{"compound": "BaZnSnS4", "space_group": "Fdd2", "system": "neutral zinc monovacancy", "method": "r2SCAN meta-GGA", "vacancy-induced change in total magnetic moment [Bohr magnetons]": 0.00}
{"compound": "Cd2As2Te", "space_group": "P2221", "system": "neutral cadmium monovacancy", "method": "r2SCAN meta-GGA", "vacancy-induced change in total magnetic moment [Bohr magnetons]": 0.00}
{"compound": "Mg4GeS2", "space_group": "Fd-3m", "system": "neutral sulfur monovacancy", "method": "r2SCAN meta-GGA", "vacancy-induced change in total magnetic moment [Bohr magnetons]": 0.00}
{"compound": "LaBN2", "space_group": "R-3c", "system": "neutral nitrogen monovacancy", "method": "r2SCAN meta-GGA", "vacancy-induced change in total magnetic moment [Bohr magnetons]": 0.00}